Computed values

Calculations on La2Ni4SnSb3 [P-4m2] with r2SCAN yield an atomic volume of 20.1 Å3/atom.
Calculations on Pd₂PtV [#11] with r2SCAN yield a plasma frequency ωp of 3.14 eV, an rms electron group velocity at EF of 2.81 ×10⁵ m/s, a ρ0λ product of 15.7 ×10⁻¹⁶ Ω m², a plasma frequency along the direction where it is lowest of 2.24 eV, an ωp,max of 4.04 eV and a best-axis ρλ of 10.7 ×10⁻¹⁶ Ω m².
Experiment gives CsInTe2 (I4/mcm) a band gap of 2.16 eV. Calculations on CsInTe2 [C2/c] (on the r2SCAN+rVV10 structure) with HSE06 with spin-orbit coupling yield a theoretical electronic band gap of 2.03 eV.
Calculations on Nb₂S₆W [#12] with r2SCAN+rVV10 yield an energy cost of exfoliation per unit area (ΔE_exf) of 23.4 meV Å⁻², an exfoliation energy per atom of 75 meV per atom, an exfoliation energy for a more favorable stacking order of 25.1 meV Å⁻², a N(EF) of the monolayer of 0.29 per eV per atom and an energy overlap between the valence and conduction bands of a single layer of 0.18 eV.